Calculated properties

r2SCAN gives rhombohedral ZrMoCSi [R3m, No. 160] a unit cell volume (hexagonal axes) of 174.6 Å³, a number of formula units Z of 3 and a volume per atom of 14.55 Å³.
PBEsol predicts that orthorhombic titanium vanadium germanide (TiVGe₄) [F222, No. 22] has a unit-cell volume (Z = 4) of 356.2 Å³.
r2SCAN+rVV10 predicts that B2 RuAl [Pm-3m] has a unit cell volume (2 atoms) of 26.45 Å³.
PET-MAD-S 1.6 (machine-learned potential) gives orthorhombic Pt₂GeSi [Pmn2₁, No. 31] a unit cell volume of 126.4 Å³ and a number of atoms in the cell of 8.